Simulation summary

At the r2SCAN+U level, K2TlUCl8 (potassium thallium uranium chloride) (P2/m, no. 10) shows an energy above hull of 91 meV/atom and a density of 3.09 g/cm³.

At the r2SCAN with HSE06 band edges level, a VNi2Ga contact to InAlAs2 (110) (remark: this method failed its lab check) shows an electron barrier of 0.39 eV and a hole barrier of 0.97 eV.

According to r2SCAN meta-GGA, Ba4Ni3CoS8 (barium nickel cobalt sulfide) (Amm2, no. 38) has a density of 4.78 g/cm³.

According to r2SCAN meta-GGA, V4O5(AsO4)2 (P1) (remark: without LO-TO splitting) has a highest zone-center phonon of 896 cm-1.

At the HSE06 hybrid DFT level, a Si_{O} center in glassy O63.64La18.18Si18.18 (avg. over sites) (remark: this method missed its lab check; a learned potential made the glass; often inside a band) shows a vertical level above valence band (charge 0 to -1) of 6.04 eV and a vertical level below conduction band (charge 0 to -1) of -0.32 eV.

At the r2SCAN+rVV10 level, TiNF (Pmmn) (at 300 K) shows a frequency below which heat is carried (50%) of 90 cm-1 and a frequency below which heat is carried (90%) of 305 cm-1.

At the r2SCAN+rVV10 with HSE06 band edges level, Cu2CdGeSe4 (001) [I-42m]/CdS (100) [F-43m] shows a valence offset (film less substrate) of 0.59 eV and a conduction offset (film less substrate) of -0.69 eV.

According to r2SCAN+rVV10, AgMg2AlTe4 (I-42m) has a rms displacement at 298 K (Te, c) of 0.129 Å and a rms displacement at 298 K (Te, perpendicular to c) of 0.126 Å.

According to HSE06 hybrid DFT, the (001) surface of Mn5Co6Si (Immm) (11.9 Å film) has a magnetic moment of 2.21 μB/atom.

According to r2SCAN meta-GGA, La3Ag2Au (P4/mmm) has a states at the Fermi level of 0.76 per eV per atom.

At the r2SCAN meta-GGA level, Ti3Te4 (P63/m) (remark: the magnetic order is undecided) shows a magnetic moment of 0.16 μB/atom.

According to r2SCAN+rVV10, IrTeSe4 (C2/m, no. 12) has a states at the Fermi level of 0.36 per eV per atom.

According to r2SCAN+rVV10, C8H8Br2N4O2Re (C2/c, no. 15) has a formation energy of -0.26 eV/atom.

According to r2SCAN meta-GGA, MgFe2B6 (magnesium iron boride) (Immm, no. 71) has a states at the Fermi level of 0.12 per eV per atom.

According to SCAN, intermetallic AgCu3Ga2 (P3m1, no. 156) has a density of states within about 0.2 eV of the Fermi level of 0.282 states/eV per atom.

At the rev-vdW-DF2 level, In substituting for Pb (site 1 of 2) in Pb3O4 (Pbam) (1 in 12) (remark: doubtful: it includes the strain energy of another functional's geometry) shows a substitution energy of -0.58 eV.